First-principles data

crystal, symmetry, functional, overall proportion of VBM spin polarization along one axis from r2SCAN [%], CB-edge spin splitting Δc from r2SCAN [meV], r2SCAN k-linear spin-splitting coefficient at the CBM [eV Å], Rashba contribution to the spin texture at the conduction band edge (r2SCAN) [%], fraction of the CBM spin texture along a single axis (r2SCAN) [%], overall uniaxial spin fraction at the conduction band minimum in r²SCAN [%]
AgCuZnSiTe4, I-4, r2SCAN with spin-orbit coupling, 50, 4, 0.22, 73, 69, 43